Simulation summary

Crystal	Symmetry	Functional	Remark	B/G ratio	Speed of longitudinal sound waves [km/s]	vt [km/s]	Average acoustic velocity [km/s]	Debye temperature TD [K]	κph,min [W/(m·K)]
TiZrMg	Cmcm	r2SCAN meta-GGA	metallic, and in good metals electrons carry most of the heat	2.33	5.03	2.63	2.94	317	0.75